Computed values

compound & space group & method & result \\
\hline
monoclinic K2RuBr6 (potassium ruthenium bromide) & C2/m & PBEsol & unit cell volume 525.0 Å³; number of atoms in the cell 18; volume per atom 29.17 Å³ \\
orthorhombic AcB2Cl & Immm & r2SCAN+rVV10 & volume of the conventional unit cell 289.3 Å³; number of formula units Z 4 \\
trigonal DyMn2O6 (dysprosium manganese oxide) & P-31m & r2SCAN & volume of the conventional unit cell (Z = 1) 100.3 Å³ \\
orthorhombic Cu2Se (cuprous selenide) & Cmcm & SevenNet-l3i5 (machine-learned potential) & cell volume V (Z = 4) 221.4 Å³; volume per atom 18.45 Å³ \\
Cd2Al2Te5 & P1 & r2SCAN & unit-cell volume (Z = 1) 299.3 Å³ \\
monoclinic Pb2YSbO6 & C2/m & r2SCAN+SOC & unit cell volume 287.0 Å³; number of atoms in the cell 20 \\
cubic Au3Sb (gold antimonide) & Pm-3m & HSE06 & unit-cell volume (Z = 1) 77.46 Å³; volume per atom 19.37 Å³ \\
monoclinic Zn4Hg2S2TeSe3 & Cm & MACE-MPA-0 (machine-learned potential) & volume of the unit cell (24 atoms) 615.1 Å³ \\
tetragonal Y2ZrSi2 (yttrium zirconium silicide) & P4/mbm & r2SCAN & cell volume V 223.5 Å³; number of atoms in the cell 10; volume per atom 22.35 Å³ \\
CsRbK2O4 & C2 & SCAN+rVV10 & unit-cell volume (16 atoms) 338.5 Å³ \\
ErIr3B & Pm-3m & PBE & unit cell volume (Z = 1) 74.40 Å³ \\
trigonal PdNi2InSb (palladium nickel indium antimonide) & P3m1 & r2SCAN & unit-cell volume (5 atoms) 81.77 Å³ \\
La2Cr2CSi2 & I4/mmm & LDA & unit cell volume 241.6 Å³; number of atoms in the cell 14 \\
monoclinic C12H12S4 & P21/c & LDA & volume of the conventional unit cell 1031 Å³; number of formula units Z 4 \\
monoclinic ScNi3As2 (scandium nickel arsenide) & C2/m & r2SCAN & unit cell volume (Z = 6) 499.7 Å³ \\
hexagonal ordered Na0.75Li0.25AlC & P-6m2 & MS2 & cell volume V (12 atoms) 178.0 Å³ \\
tetragonal ScInAl2As4 (scandium indium aluminum arsenide) & P4/mmm & PBEsol & conventional cell volume (Z = 1) 158.9 Å³; volume per atom 19.87 Å³ \\
Y3Sc2Al3O12 garnet & - & LAK & unit cell volume (Z = 8) 1915 Å³ \\
orthorhombic InAl2N3 (indium aluminum nitride) & Cmc21 & r2SCAN & unit cell volume (24 atoms) 284.4 Å³ \\
tetragonal TiVW2 intermetallic & P4/mmm & HSE06 & unit cell volume (Z = 1) 60.40 Å³; volume per atom 15.10 Å³ \\
Hf2TaC3 & P-3m1 & PET-OMat-S (machine-learned potential) & volume of the unit cell (Z = 1) 72.24 Å³ \\
tetragonal BeMgSi2As4 & I-4 & rMS-RPBEl & conventional cell volume 346.6 Å³; number of atoms in the cell 16 \\
Zn6S5Se & P3m1 & PBEsol & unit-cell volume (12 atoms) 237.0 Å³ \\
Ba2ZnSe3 & Pnma & r2SCAN+rVV10 & volume of the unit cell (Z = 4) 707.3 Å³; volume per atom 29.47 Å³ \\